Simulation summary

We ran BEEF-vdW on Au2V in Cmcm and found that its energy of formation is 0.00 eV per atom.

We ran r²SCAN with HSE06 band edges on the Mo_i defect in C-type O3Sc2 (at the defect's most favorable μ limit) (remark: further charges may be stable) and found that its formation energy with Fermi level in mid gap is 3.96 eV.

When Ca2Mg3Ni2 in C2/m is calculated with r2SCAN, the field gradient Vzz (Ca) is -1.91 ×10²¹ V/m², the field gradient's asymmetry (Ca) is 0.49, the quadrupole coupling size (Ca) is 1.88 MHz, the highest NQR line (Ca) is 0.394 MHz, the field gradient Vzz (Ni) is -2.46 ×10²¹ V/m² and the field gradient's asymmetry (Ni) is 0.47.

We ran MS-PBEl on Mg2Pd6B in Fm-3m and found that its volume is 14.5 Å³ per atom.

We ran r²SCAN+rVV10 on a PS4SnTl(100) slab in Pna2_1 (terminated by 2 S over P, from the bulk band edges) and found that its surface electron affinity is 3.89 eV.

We ran r²SCAN+rVV10 with HSE06 band edges on Ta(110) on AlN(11−20) (wurtzite structure) and found that its electron barrier is 2.45 eV.

We ran r²SCAN and r²SCAN+rVV10 on Ba5S4Te in C2/m and found that its electronic permittivity is 4.67, its ionic permittivity is 8.40, its refractive index is 2.16, its birefringence is 0.008, its reflectance below the gap is 0.135 and its electronic polarisability is 45.4 Å³ per formula unit.

We ran Boltzmann equation in the hybrid HSE06 on ScAl3N4 in Cm and found that its share of the lattice thermal conductivity that is tunnelling between modes at 300 K by the Boltzmann equation in HSE06 is 0.15 %, its ratio of the best direction's lattice thermal conductivity to the worst's at 300 K by the Boltzmann equation in HSE06 is 1.51, its lattice thermal conductivity in its worst direction at 300 K by the Boltzmann equation in HSE06 is 71.05 W/(m K), its mean width of the phonons, as a share of their frequency, at 300 K by the Boltzmann equation in HSE06 is 0.32 % and its mean lattice thermal conductivity in HSE06 at 300 K is 85.21 W/(m K).